Computed values

compound	space group	system	theory	formation energy per atom [eV/atom]	experiment
rhombohedral Li3RhAl4	#160	-	r²SCAN	-0.5	-
monoclinic Bi2ZnPdO6	#15	-	r²SCAN	-1.1	-
orthorhombic cesium thorate	#36	-	r²SCAN+rVV10	-2.7	-
trigonal Ge3Si2C3	#156	-	PET-OMat-S (machine-learned potential)	1.0	-
rhombohedral K4BaP2	#160	-	r²SCAN+rVV10	-0.6	-
BeB6C	C2/m	-	r²SCAN	-0.2	-
monoclinic Li3Cu4S4	#10	-	r²SCAN+rVV10	-0.7	-
monoclinic Cs3NaLiF5	#8	-	r²SCAN0	-2.9	-
orthorhombic magnesium tetraboride	#62	-	r²SCAN+rVV10	-0.2	formation enthalpy -105.1 kJ/mol (298 K)
orthorhombic ordered Cs0.5Na0.5As	#19	-	r²SCAN	-0.6	-
ThSc3PbBi3	R3m	-	GGA-PBEsol	-0.6	-
tetragonal Mn2Ag	#139	-	r²SCAN	0.0	-
orthorhombic MgNiSn	#62	-	r²SCAN	-0.2	-
trigonal AlB2N2P	#156	-	GGA-PBE	-0.7	-
cubic Ba2ScPuO6	#225	-	r²SCAN	-3.4	-
trigonal Na3LiBe2F8	#164	-	r²SCAN	-3.3	-
rhombohedral Bi2InTe3Cl3	#146	-	r²SCAN+rVV10	-0.8	-
PdUO4	I4/mmm	no spin	r²SCAN+rVV10	-2.2	-
orthorhombic WIrPt	#62	-	r²SCAN	-0.3	-
CaNi3Zn2	P-62m	-	r²SCAN	-0.3	-
tetragonal ordered Cd0.5Hg0.5S	#115	-	LDA	-0.5	-
rhombohedral Th2BeSiC	#160	spin-paired calculation	r²SCAN	-0.6	-
cubic Y3InN	#221	-	GGA-PBEsol	-1.1	-
OsSn4As4	P1	-	r²SCAN	-0.1	-